rhombohedral LuBiO$_3$ (space group R3c) by DFT-r2SCAN => vibrational entropy (50 K) 16.5 J/(mol K), vibrational entropy (100 K) 44.5 J/(mol K), vibrational entropy (200 K) 94.5 J/(mol K), vibrational entropy (298 K) 133.5 J/(mol K), vibrational entropy (600 K) 213.0 J/(mol K), vibrational entropy (1000 K) 274.5 J/(mol K)
triclinic IrSi$_3$As$_2$ (space group P1) by DFT-r2SCAN => vibrational entropy (50 K) 9.6 J/(mol K), vibrational entropy (100 K) 38.4 J/(mol K), vibrational entropy (200 K) 99.0 J/(mol K), vibrational entropy (298 K) 147.0 J/(mol K), vibrational entropy (600 K) 243.6 J/(mol K), vibrational entropy (1000 K) 318.0 J/(mol K)